First-principles data

NaNiO6WYb in P21, no. 4 / r2SCAN+U / energy of formation -2.41 eV per atom
FeS5Y2 in Pnnm, no. 58 / r2SCAN+rVV10 / energy of formation -1.61 eV per atom
Ag3LiS2 in R-3m / LDA (remark: doubtful: it includes the strain energy of another functional's geometry) / energy of formation -0.26 eV per atom
Be2CdSe3 in Cmc21, no. 36 / r2SCAN+rVV10 / energy of formation -0.85 eV per atom
TiNbRu4Al2 in Pmm2 / PBEsol / energy of formation -0.39 eV per atom
Ge2Ru2Yb in I4/mmm, no. 139 / r2SCAN / energy of formation -0.61 eV per atom
Cs2KMg2Te4Tl in Cm, no. 8 / r2SCAN / energy of formation -1.07 eV per atom
CdGa2Se4 in P-42m / PET-OMat-S (machine-learned potential) / energy of formation -0.60 eV per atom
HfO8Sn3 in P2/m, no. 10 / PBEsol / energy of formation -2.18 eV per atom
1T-NiTe2 / vdW-DF3-opt2 / energy of formation -0.24 eV per atom [lab value: formation enthalpy -21 kcal/mol (298 K)]
Ba2DyUO6 in I4/m / r2SCAN+U / energy of formation -3.61 eV per atom
AlCuF6Rb in P312, no. 149 / rSCAN (remark: doubtful: it includes the strain energy of another functional's geometry) / energy of formation -2.97 eV per atom
CuSc8Se3 in Pm, no. 6 / r2SCAN / energy of formation -0.96 eV per atom
EuKNaO5Ta in P4/nmm, no. 129 / r2SCAN / energy of formation -2.82 eV per atom
AgInOS in P21/c / GAM / energy of formation -0.65 eV per atom
AgGa(S0.75Se0.25)2 in I-42d, no. 122, chemically disordered alloy / r2SCAN / energy of formation -0.61 eV per atom
Mo2Nb3TaTi in R3m, no. 160, 1 + 1 superlattice / HSE06 / energy of formation -0.08 eV per atom
SrScHfPt2 in I-4m2 / r2SCAN / energy of formation -0.98 eV per atom
Au2Pd6Zr in C2/m, no. 12 / SevenNet-0 (machine-learned potential) / energy of formation -0.41 eV per atom
Hf2S7SnTeZr in Pm, no. 6, 2 + 2 superlattice / r2SCAN+D3(BJ) / energy of formation -1.42 eV per atom
Al2Ba3O9Ti in P-3m1, no. 164 / optB88-vdW (remark: doubtful: it includes the strain energy of another functional's geometry) / energy of formation -3.17 eV per atom
Ca2Ge3Zn2 in Cmcm, no. 63 / r2SCAN / energy of formation -0.47 eV per atom
ZrTaAu in P4/nmm / r2SCAN / energy of formation -0.34 eV per atom
PbSi9 in Imm2 / AM05 (remark: doubtful: it includes the strain energy of another functional's geometry) / energy of formation 0.12 eV per atom
ordered Zr0.5Ti0.5S3 in Pm, no. 6 / vdW-DF-cx / energy of formation -1.20 eV per atom
AlPd9Ti2 in P4/mmm, no. 123 / r2SCAN / energy of formation -0.66 eV per atom
Zr3Os4Zn in Im-3m / r2SCAN / energy of formation -0.34 eV per atom
Ta4VW3 in Pmmm / r2SCAN / energy of formation -0.08 eV per atom
AgIn2SbTe2 in I-4m2, no. 119 / HSE06 / energy of formation -0.34 eV per atom
Sc3Sb2Se in Immm / r2SCAN+rVV10 / energy of formation -1.36 eV per atom
AlB2-type CaSi2 / PBEsol / energy of formation -0.36 eV per atom [lab value: CaSi2 (C12, R-3m): formation enthalpy -151 kJ/mol, or -0.522 eV/atom (298 K)]
Cd2SSe4Zn3 in Cm, no. 8 / PBEsol / energy of formation -0.64 eV per atom